| crystal | symmetry | theory | result |
|---|---|---|---|
| RaSrBr4 | R-3m | r2SCAN+rVV10 | m* of holes parallel to the (001) plane 1.2 m0; hole effective mass along c 1.3 m0 |
| Mo2WTe6 | P3m1 | r2SCAN+rVV10 | m* of holes parallel to the (001) plane 0.60 m0; hole effective mass along c 21 m0 |
| ZnKSeF | P63mc | DFT-r2SCAN | m* of holes parallel to the (001) plane 0.55 m0 |
| Cd2PbSb2 | P-3m1 | r2SCAN+rVV10 | m* of holes parallel to the (001) plane 0.19 m0; hole effective mass along c 0.78 m0 |